First-principles data

Crystal, Symmetry, Method, Result
KMnSe2, "I-42d, tetragonal", r²SCAN, cell volume (Z = 4) 448.0 Å³
CaTaO3, "Cmcm, orthorhombic", r²SCAN+rVV10, cell volume 231.0 Å³; number of formula units Z 4
ScTe5, "P-1, triclinic", r²SCAN, cell volume (Z = 2) 403.2 Å³; volume per atom 33.60 Å³
RbCd2BO3Br2, "R32, rhombohedral", SevenNet-l3i5 (machine-learned potential), cell volume (hexagonal axes) 783.1 Å³; number of formula units Z 3
Sc2Sb2Se3Te3, "Pm, monoclinic", r²SCAN+D3(BJ), cell volume 282.9 Å³; number of formula units Z 1
IrPdCuSn, "F-43m, cubic", GGA-PBE, cell volume (16 atoms) 249.0 Å³
Cu3InTe4, "P-4m2, tetragonal", r²SCAN, cell volume 220.1 Å³; number of atoms in the cell 8; volume per atom 27.51 Å³
Li2HgGeS2Te2, C2, MACE-MPA-0 (machine-learned potential), cell volume 426.4 Å³; number of atoms in the cell 16
antifluorite magnesium methanide, -, r²SCAN, cell volume 158.8 Å³; number of atoms in the cell 12
CoAlCl6, "C2, monoclinic", r²SCAN+rVV10, cell volume 333.3 Å³; number of atoms in the cell 16
α-cobalt sulphate, -, GGA-PBE, cell volume (24 atoms) 278.6 Å³
Ag2NiF4, Pbam, r²SCAN+U, cell volume 180.5 Å³; number of atoms in the cell 14; volume per atom 12.89 Å³
Cs2NaAgF6, "Fm-3m, cubic", r²SCAN, cell volume 692.8 Å³; number of atoms in the cell 40
TiIrGe, "P-6m2, hexagonal", PET-OMat-S (machine-learned potential), cell volume (3 atoms) 45.87 Å³
ScAu6Zn8, "R-3, rhombohedral", r²SCAN, cell volume (hexagonal axes) 796.1 Å³; number of formula units Z 3
SrHfO3, Imma, AM05, cell volume 271.5 Å³; number of atoms in the cell 20
MoWOsTe4, "P-1, triclinic", HSE, cell volume 358.6 Å³; number of formula units Z 2; volume per atom 25.61 Å³
GeSiCSn, P3m1, GGA-PBE, cell volume 147.7 Å³; number of formula units Z 2
NH4Zn(NH3)PO4, P21/c, r²SCAN+rVV10, cell volume (Z = 4) 513.6 Å³
Al5NAs3Sb, "Cm, monoclinic", GGA-PBEsol, cell volume (Z = 2) 414.4 Å³
Fe4OF7, "Cmc2_1, orthorhombic", r²SCAN+U, cell volume (Z = 4) 576.5 Å³
K2TlInI4, "P2/m, monoclinic", GGA-PBEsol, cell volume 335.3 Å³; number of formula units Z 1; volume per atom 41.92 Å³
La3TiSb5, "P6_3/mcm, hexagonal", r²SCAN+rVV10, cell volume (Z = 2) 497.5 Å³; volume per atom 27.64 Å³
CuInO2, P4mm, GGA-PBE, cell volume (4 atoms) 52.76 Å³